{"formula": "SrCaSiO4 (calcium strontium orthosilicate)", "sg": "Pnma", "case": "species: CO2 H2O", "xc": "r²SCAN", "negative of the reaction energy for CO2 uptake [eV per molecule]": 1.71, "first-step gravimetric CO2 capacity [%]": 10.0, "negative of the reaction energy for H2O uptake [eV per molecule]": 0.77, "first-step gravimetric H2O capacity [%]": 2.9}